tetragonal HfVO4 in P4/nmm by PBEsol+SOC → net magnetic moment μ 0.17 Bohr magnetons per atom
orthorhombic HfW2TiO8 in Immm by BLYP → density of states within about 0.4 eV of the Fermi energy 0.351 states/eV per atom
KAgAuBr6 in P1 by r2SCAN+rVV10 → hull distance 77 meV atom⁻¹, atomization energy per atom 2.45 eV/atom, ρ 4.68 g/cm³, SOC-corrected formation energy -0.582 eV/atom
orthorhombic MgSn2O3 in Pnma, N substitutional on O (NO), Wyckoff position 4c at (0.09, 0.25, 0.05), growth conditions giving the defect its lowest formation energy by r2SCAN with HSE06 band edges (remark: further charges may be stable) → energy of defect formation with the Fermi level at the gap centre 1.62 eV
triclinic C9H14F5PSe in P-1 by r2SCAN+rVV10 → hull distance 234 meV atom⁻¹, atomization energy per atom 4.24 eV/atom, ρ 1.84 g/cm³
SrMgMn(PO4)2 in P-1 by r2SCAN+U → bulk modulus B_0 81 GPa
tetragonal MgPd3Al2 in P4/mmm, (100) slab, terminated by 3 Pd over MgAl2 by DFT (r2SCAN) → E_vac − E_F 4.64 eV
monoclinic PtNb2S6 in C2/m by r2SCAN+D3(BJ) (remark: doubtful: differences from other cells or methods may come from unequal k-meshes, smearings or other settings) → density of states within about 0.2 eV of the Fermi energy 0.460 states/eV per atom
tetragonal Ru2MnGe in P4/mmm by DFT (r2SCAN) → real part of the dielectric constant at a wavelength of 633 nm 8.3, Im(ε) at 633 nm 22
gold(111) (Fm-3m) deposited on cesium lead bromide (110) (Pm-3m), fit 3 by r2SCAN+rVV10 with HSE06 band edges (remark: this method failed a lab check: a barrier's change between two metals on one substrate) → Schottky barrier height for holes 0.404 eV
tetragonal IrPt4 in I4/m by DFT (r2SCAN) → lowest zone-center optical phonon frequency (negative if imaginary) 98.03 cm⁻¹
zirconium disilicide (010) (Cmcm)/ZrCoBi(110) (F-43m) by r2SCAN+rVV10 → minimum atom–atom distance between film and substrate 2.24 Å
Mg2MnO4 in Cmmm by r2SCAN+U → Mn quadrupolar coupling constant C_Q (absolute value) 20.2 MHz, maximum manganese nuclear quadrupole resonance (NQR) frequency 5.36 MHz
orthorhombic lanthanum gallium oxide in Pnma, Si substitutional on Ga (SiGa), at the chemical potential limit most favorable to the defect by r2SCAN with HSE06 band edges (remark: further charges may be stable) → defect formation energy of the +1 charge state for E_F at the valence band edge -2.25 eV, defect formation energy of the 0 charge state for E_F at the valence band edge 3.15 eV
cubic ScPtP in F-43m by DFT (r2SCAN) → ρ 8.31 g/cm³, E_hull (compound itself excluded from the hull) 118 meV atom⁻¹, atomization energy per atom 5.60 eV/atom
C7H8MnN4O3 in P-1 by r2SCAN+rVV10 → E_exf per unit area 28.8 meV Å⁻², exfoliation energy E_exf 44 meV atom⁻¹, interlayer binding energy without relaxation of the isolated layer 37.2 meV Å⁻², monolayer ionization energy 4.11 eV